Calculated properties

| compound | theory | remark | ideal work of separation [J m-2] |
|---|---|---|---|
| WC(10-11)/Rb2PtS2(011) junction | r²SCAN+rVV10 | this method failed a lab check: work of separation | 0.78 |